Simulation summary

| formula | symmetry | functional | result |
|---|---|---|---|
| tetrataenite (NiFe) | - | MACE-MPA-0 (machine-learned potential) | lowest optical phonon at the zone centre (negative if imaginary) 167.7 cm⁻¹ |
| Ca<sub>2</sub>Mg<sub>4</sub>Pd<sub>3</sub>Pt | Amm2 | PET-OMat-S (machine-learned potential) | bulk modulus 62 GPa |
| AgAu7In2Sb2 | C2/m | DFT (r2SCAN) | colour CIELAB (L*) 91; colour CIELAB (a*) -1; colour CIELAB (b*) 6; colour CIELAB (C*) 6 |
| BaHgO<sub>2</sub> | P6<sub>3</sub>/mmc | DFT-PBEsol | energy of formation -1.68 eV per atom |